crystal  symmetry  case  functional  ρ(300 K) [uOhm cm]
Ti4SiC2Sb  P-6m2  -  DFT (PBEsol)  17.5
Al3Cu2PtRh2  Cmm2  -  DFT (PBEsol)  17.3
BaSrCu4  P6/mmm  -  DFT (PBEsol)  14.7
MoTi3N2  Imm2  -  r2SCAN meta-GGA  88.1
Ga3RuSc  Pm-3m  -  r2SCAN meta-GGA  29.0
NbPdGa  P-6m2  -  r2SCAN meta-GGA  93.5
RuLu2Ca  P4/mmm  constrained to the CaY2Ru lattice  r2SCAN meta-GGA  10.0
Ta3SnS6  P6_3/mcm  -  r2SCAN meta-GGA  71.0
Ni5Co  Cmmm  -  DFT (PBEsol)  1.9
PtAuAl4  P4/mmm  -  r2SCAN meta-GGA  6.9
In8Ag4Eu  I4/mmm  -  DFT (PBEsol)  26.0
Ru4ZrSi3  P4/mmm  constrained to the ZrRu4Al3 lattice  DFT (PBEsol)  69.8